Computed values

NiRhTaO6 [P42nm, no. 102] / r²SCAN+U / bulk over shear modulus: 2.21 / longitudinal sound speed: 6.61 km/s / transverse sound speed: 3.51 km/s / mean sound speed: 3.92 km/s / Debye temperature: 529 K / minimum lattice thermal conductivity: 1.6 W/(m K)
CrB-type TaB(001) surface, outermost layer TaB, subsurface TaB / r²SCAN / work function: 3.6 eV; vs lab value: TaB (Cmcm): work function 2.9 eV